Simulation summary

Formula; Symmetry; Case; Method; Remark; Result
MgCdSe2; P-4m2; V on Mg's site; r2SCAN+rVV10 with HSE06 band edges; -; "ZPL position for hole capture by a center of charge 0 1.73 eV; E_rel (h⁺ capture at q = 0) 0.44 eV; mean phonon energy E_ph for capture of a hole by the 0 charge state 22 meV; lower-bound Huang-Rhys factor for capture of a hole by the defect with charge 0 19.6; classical barrier ΔE_b for non-radiative hole capture in the 0 charge state 0.95 eV; PL peak position for radiative hole capture by the 0 charge state 1.29 eV"
BaTe₂; I4/mcm; interstitial H atom; r2SCAN+rVV10 with HSE06 band edges; further charges may be stable; "E_ZPL (electron capture, initial charge +1) 0.80 eV; Franck-Condon shift d_FC for capture of an electron by a center of charge +1 0.62 eV; average phonon energy for electron capture in charge state +1 11 meV; lower limit on the Huang–Rhys factor for electron capture by a center of charge +1 54.4; classical CC-diagram barrier to nonradiative electron trapping by a defect of charge +1 0.01 eV"
NaCaSiO₃(OH); P2₁; H vacancy defect; r2SCAN with HSE06 band edges; -; "E_ZPL (electron capture, initial charge 0) 4.75 eV; Franck-Condon shift d_FC for capture of an electron by a center of charge 0 1.45 eV; average phonon energy for electron capture in charge state 0 71 meV; lower limit on the Huang–Rhys factor for electron capture by a center of charge 0 20.5; classical CC-diagram barrier to nonradiative electron trapping by a defect of charge 0 1.88 eV; peak emission energy E_em for electron capture at charge 0 (if radiative) 3.30 eV"
MgHf₂O₅; Cmcm; F substituting for O, 8f site at (0, 0.05, 0.11); r2SCAN with HSE06 band edges; -; "ZPL position for hole capture by a center of charge 0 5.46 eV; E_rel (h⁺ capture at q = 0) 1.17 eV; mean phonon energy E_ph for capture of a hole by the 0 charge state 71 meV; lower-bound Huang-Rhys factor for capture of a hole by the defect with charge 0 16.4; classical barrier ΔE_b for non-radiative hole capture in the 0 charge state 3.92 eV; PL peak position for radiative hole capture by the 0 charge state 4.29 eV"